1. Ca2AuGaO4 [P4/mmm, tetragonal]: PBE cell volume V (Z = 1) 109.9 Å³
2. OsIn3 [P42/mnm, tetragonal]: r²SCAN cell volume V (16 atoms) 364.8 Å³